Simulation summary

HfNbC2 (R-3m) | Eliashberg theory (on r²SCAN's linear response, with PBEsol's spin-orbit correction) | Sommerfeld coefficient γ (r2SCAN, SOC-corrected where applicable) 4.66 mJ/(mol K²) | T$_c$ (anisotropic Eliashberg, r2SCAN, any SOC correction included) 6.3 K | electron-phonon coupling constant λ 0.63 | T$_c$ (isotropic Migdal–Eliashberg) 5.9 K | relative spread of the superconducting gap over the Fermi surface (r2SCAN, with any SOC correction) 34 % | clean-limit London penetration depth (r2SCAN, with any spin-orbit correction) 43 nm
cubic ScRh$_3$B (Pm-3m) | r²SCAN with the coupling to phonons | Sommerfeld coefficient γ (r2SCAN, SOC-corrected where applicable) 10.55 mJ/(mol K²)
hexagonal YNi$_4$In$_6$ (P-6m2), spin-orbit: if heavy | r²SCAN with the coupling to phonons | Sommerfeld coefficient γ (r2SCAN, SOC-corrected where applicable) 20.30 mJ/(mol K²)
Nd5AsS5 (C2/m) | r²SCAN with the coupling to phonons | Sommerfeld coefficient γ (r2SCAN, SOC-corrected where applicable) 9.38 mJ/(mol K²)
Ni3ZnN (Cmcm) | r²SCAN with the coupling to phonons | Sommerfeld coefficient γ (r2SCAN, SOC-corrected where applicable) 4.82 mJ/(mol K²)
orthorhombic LaMg$_4$Pd (Pmma) | r²SCAN with the coupling to phonons | Sommerfeld coefficient γ (r2SCAN, SOC-corrected where applicable) 15.80 mJ/(mol K²)
Rh2B (P63/mmc), spin-orbit: if heavy | r²SCAN with the coupling to phonons | Sommerfeld coefficient γ (r2SCAN, SOC-corrected where applicable) 7.97 mJ/(mol K²)
tetragonal YAu$_2$ (I4/mmm) | Eliashberg theory (on r²SCAN's linear response, with PBEsol's spin-orbit correction) | Sommerfeld coefficient γ (r2SCAN, SOC-corrected where applicable) 2.99 mJ/(mol K²) | T$_c$ (anisotropic Eliashberg, r2SCAN, any SOC correction included) 0.0 K | electron-phonon coupling constant λ 0.24 | T$_c$ (iso. Eliashberg, r2SCAN, incl. any SOC correction) 0.0 K | λ$_{ep}$⟨(ħω)²⟩ in r²SCAN, including any correction for spin–orbit coupling 34 meV² | ω$_{log}$ 9.2 meV